DFT results

Task: estimate the LDA result for trigonal BaCaAg2Zn2 (P-3m1).
Answer: volume 23 Å³/atom

Q: What does r2SCAN give for Y3Co3Zn (Cmcm)?
A: The elastic constant (C44) is 31.1 GPa, the elastic constant (C55) is 25.2 GPa and the elastic constant (C66) is 30.9 GPa.

Task: estimate the r²SCAN+SOC result for trigonal SrMgAg2In2 (P-3m1) (under biaxial strain of +1% in the (0001) plane, other dimensions fixed) (remark: doubtful).
Answer: energy relative to the unstrained cell 2.260 meV/atom

Q: What does r²SCAN with HSE06 band edges give for an indium-on-silicon substitution (In_Si) in tetragonal MnAlSi (I4mm) (growth conditions most conducive to defect formation)?
A: The formation energy with Fermi level at valence band top (charge 0) is 3.35 eV and the formation energy with Fermi level at valence band top (charge -1) is 3.36 eV.

Q: What does r2SCAN give for triclinic La3IrAu (P-1)?
A: The theoretical band gap with spin-orbit coupling is 0.00 eV.

Task: estimate the r²SCAN+rVV10 result for triclinic C18H13BrSe (P-1).
Answer: band centre from the valence band top (filled shells, Br 4p) -3.41 eV

Q: What does r2SCAN give for monoclinic potassium tetratitanate (C2/m)?
A: The volume is 13 Å³/atom.

Task: estimate the r²SCAN+SOC result for hexagonal NaNbO2 (P63/mmc).
Answer: undoped Seebeck coefficient (a, 900 K) 452 μV/K

Task: estimate the r2SCAN result for orthorhombic CsTaB2O6 (Pmn21).
Answer: mean electron mass 0.80 m_e

Q: What does r2SCAN give for tetragonal Mg2PdAu4 (I4/mmm)?
A: The plasma frequency is 4.74 eV, the rms Fermi velocity is 7.60 ×10⁵ m/s, the resistivity times mean free path is 18.4 ×10⁻¹⁶ Ω m², the lowest plasma frequency is 4.46 eV, the highest plasma frequency is 4.87 eV and the resistivity times mean free path along best axis is 16.5 ×10⁻¹⁶ Ω m².

Q: What does r2SCAN give for orthorhombic PtSi2 (Pnnm)?
A: The resistivity times mean free path along worst axis is 24.2 ×10⁻¹⁶ Ω m².

Task: estimate the r²SCAN+U result for tetragonal CH3CeO7S (P43).
Answer: nearest neighbours (H–O) 0.97 Å, nearest neighbours (H–C) 1.10 Å, nearest neighbours (C–O) 1.26 Å, nearest neighbours (S–O) 1.47 Å and nearest neighbours (Ce–O) 2.39 Å